Simulation summary

crystal  symmetry  system  functional  remark  result
Fe2Co  P-3m1  (10-10) surface, 10.3 Å film  DFT-r2SCAN  -  average nearest-neighbor distance ⟨dNN⟩ 2.402 Å; film thickness t from the outermost nuclear positions 9.191 Å; minimum nearest-neighbour distance 2.306 Å
trigonal As1 F6 In1 V1  P3  in the VInSbF6 lattice  DFT-r2SCAN  doubtful: two programs disagree under PBEsol  average nearest-neighbor distance ⟨dNN⟩ 1.959 Å; mean distance d_avg of the 3 nearest atoms from the As site 1.812 Å
MgMnCoPt  P-42m  +2% biaxial strain in the (100) plane, other dimensions held  DFT-r2SCAN  -  average nearest-neighbor distance ⟨dNN⟩ 2.632 Å; minimum first-shell distance around Mn 2.582 Å; largest Mn–ligand distance in the first coordination shell 3.300 Å
tetragonal Ag1 Cs1 O4 Os1  I-4  in the CsNaOsO4 lattice  DFT-r2SCAN  -  average nearest-neighbor distance ⟨dNN⟩ 2.056 Å; mean distance d_avg of the 4 nearest atoms from the Ag site 2.320 Å